| formula | functional | Reuss bulk modulus at 300 K by a learned potential [GPa] | lab value |
|---|---|---|---|
| alpha-boric oxide | a learned potential, Reuss's bound at 300 K, on a structure that the potential relaxed and DFT didn't | 43.6 | B2O3 (amorphous, glass): bulk modulus = 14.2 GPa (ultrasonic) |